## intermetallic LaZn$_4$Ga$_2$ (space group No. 65)
DFT-r2SCAN results
ħω_p: 5.57 eV
rms Fermi velocity ⟨v_F²⟩^(1/2): 8.43 ×10⁵ m/s
ρ$_0$ × λ: 14.3 ×10⁻¹⁶ Ω m²
ω$_p$,min: 5.38 eV
largest principal plasma frequency: 5.85 eV
figure of merit ρλ along the optimal transport axis: 12.9 ×10⁻¹⁶ Ω m²

## Fr$_3$Mn$_2$O$_8$ (francium manganese oxide) (space group No. 166)
r2SCAN+U results
ħω_p: 0.51 eV
rms Fermi velocity ⟨v_F²⟩^(1/2): 0.61 ×10⁵ m/s
ρ$_0$ × λ: 127 ×10⁻¹⁶ Ω m²
ω$_p$,min: 0.49 eV
largest principal plasma frequency: 0.55 eV
figure of merit ρλ along the optimal transport axis: 103 ×10⁻¹⁶ Ω m²

## YIr3P2 (space group C2/m)
DFT-r2SCAN results
ħω_p: 2.21 eV
rms Fermi velocity ⟨v_F²⟩^(1/2): 3.85 ×10⁵ m/s
ρ$_0$ × λ: 40.6 ×10⁻¹⁶ Ω m²
ω$_p$,min: 1.31 eV
largest principal plasma frequency: 2.70 eV
figure of merit ρλ along the optimal transport axis: 25.8 ×10⁻¹⁶ Ω m²

## TmPd2In (space group Fm-3m)
DFT-r2SCAN results
ħω_p: 6.24 eV
rms Fermi velocity ⟨v_F²⟩^(1/2): 7.84 ×10⁵ m/s
ρ$_0$ × λ: 10.1 ×10⁻¹⁶ Ω m²

## intermetallic ScPd$_6$Au$_2$ (space group No. 136)
DFT-r2SCAN results
ħω_p: 4.21 eV
rms Fermi velocity ⟨v_F²⟩^(1/2): 4.71 ×10⁵ m/s
ρ$_0$ × λ: 15.7 ×10⁻¹⁶ Ω m²
ω$_p$,min: 3.68 eV
largest principal plasma frequency: 4.46 eV
figure of merit ρλ along the optimal transport axis: 14.4 ×10⁻¹⁶ Ω m²

## MgHf2Ag (space group P4mm)
DFT-r2SCAN results
ħω_p: 3.89 eV
rms Fermi velocity ⟨v_F²⟩^(1/2): 6.17 ×10⁵ m/s
ρ$_0$ × λ: 21.1 ×10⁻¹⁶ Ω m²
ω$_p$,min: 3.67 eV
largest principal plasma frequency: 3.99 eV
figure of merit ρλ along the optimal transport axis: 20.5 ×10⁻¹⁶ Ω m²

## TaMn2Al5 (space group I4/mmm)
DFT-r2SCAN results
ħω_p: 3.59 eV
rms Fermi velocity ⟨v_F²⟩^(1/2): 3.73 ×10⁵ m/s
ρ$_0$ × λ: 15.5 ×10⁻¹⁶ Ω m²
ω$_p$,min: 3.32 eV
largest principal plasma frequency: 3.71 eV
figure of merit ρλ along the optimal transport axis: 14.3 ×10⁻¹⁶ Ω m²

## Y3IrPd2Sn3 (space group P-62m)
DFT-r2SCAN results
ħω_p: 3.40 eV
rms Fermi velocity ⟨v_F²⟩^(1/2): 4.74 ×10⁵ m/s
ρ$_0$ × λ: 20.9 ×10⁻¹⁶ Ω m²
ω$_p$,min: 2.96 eV
largest principal plasma frequency: 4.13 eV
figure of merit ρλ along the optimal transport axis: 14.5 ×10⁻¹⁶ Ω m²

## Mg$_2$Rh$_5$SnP$_2$ (magnesium rhodium tin phosphide) (space group No. 127)
DFT-r2SCAN results
ħω_p: 4.18 eV
rms Fermi velocity ⟨v_F²⟩^(1/2): 5.37 ×10⁵ m/s
ρ$_0$ × λ: 17.1 ×10⁻¹⁶ Ω m²
ω$_p$,min: 2.52 eV
largest principal plasma frequency: 6.31 eV
figure of merit ρλ along the optimal transport axis: 8.03 ×10⁻¹⁶ Ω m²

## intermetallic La$_4$ScAg (space group No. 123)
DFT-r2SCAN results
ħω_p: 3.17 eV
rms Fermi velocity ⟨v_F²⟩^(1/2): 3.74 ×10⁵ m/s
ρ$_0$ × λ: 19.1 ×10⁻¹⁶ Ω m²
ω$_p$,min: 2.02 eV
largest principal plasma frequency: 3.61 eV
figure of merit ρλ along the optimal transport axis: 14.9 ×10⁻¹⁶ Ω m²

## Sr$_3$Sn$_4$Sb (strontium tin antimonide) (space group No. 140)
DFT-r2SCAN results
ħω_p: 1.99 eV
rms Fermi velocity ⟨v_F²⟩^(1/2): 3.04 ×10⁵ m/s
ρ$_0$ × λ: 41.5 ×10⁻¹⁶ Ω m²
ω$_p$,min: 1.83 eV
largest principal plasma frequency: 2.07 eV
figure of merit ρλ along the optimal transport axis: 40.3 ×10⁻¹⁶ Ω m²

## intermetallic Mn$_2$Au$_5$ (space group No. 12)
DFT-r2SCAN results
ħω_p: 4.89 eV
rms Fermi velocity ⟨v_F²⟩^(1/2): 7.87 ×10⁵ m/s
ρ$_0$ × λ: 16.7 ×10⁻¹⁶ Ω m²
ω$_p$,min: 4.50 eV
largest principal plasma frequency: 5.47 eV
figure of merit ρλ along the optimal transport axis: 13.6 ×10⁻¹⁶ Ω m²

## intermetallic BaAuIn (space group No. 187)
DFT-r2SCAN results
ħω_p: 4.63 eV
rms Fermi velocity ⟨v_F²⟩^(1/2): 6.52 ×10⁵ m/s
ρ$_0$ × λ: 16.2 ×10⁻¹⁶ Ω m²
ω$_p$,min: 4.34 eV
largest principal plasma frequency: 4.77 eV
figure of merit ρλ along the optimal transport axis: 14.4 ×10⁻¹⁶ Ω m²

## CoZnSb (space group Pnma)
DFT-r2SCAN results
ħω_p: 2.79 eV
rms Fermi velocity ⟨v_F²⟩^(1/2): 2.90 ×10⁵ m/s
ρ$_0$ × λ: 20.1 ×10⁻¹⁶ Ω m²
ω$_p$,min: 1.66 eV
largest principal plasma frequency: 3.27 eV
figure of merit ρλ along the optimal transport axis: 15.5 ×10⁻¹⁶ Ω m²

## intermetallic Mg$_{12}$RhIn$_3$ (space group No. 123)
DFT-r2SCAN results
ħω_p: 6.04 eV
rms Fermi velocity ⟨v_F²⟩^(1/2): 8.60 ×10⁵ m/s
ρ$_0$ × λ: 12.2 ×10⁻¹⁶ Ω m²
ω$_p$,min: 5.49 eV
largest principal plasma frequency: 6.29 eV
figure of merit ρλ along the optimal transport axis: 11.3 ×10⁻¹⁶ Ω m²

## CaInBi (space group Cmcm)
r2SCAN+rVV10 results
ħω_p: 1.17 eV
rms Fermi velocity ⟨v_F²⟩^(1/2): 5.33 ×10⁵ m/s
ρ$_0$ × λ: 204 ×10⁻¹⁶ Ω m²
ω$_p$,min: 0.77 eV
largest principal plasma frequency: 1.64 eV
figure of merit ρλ along the optimal transport axis: 108 ×10⁻¹⁶ Ω m²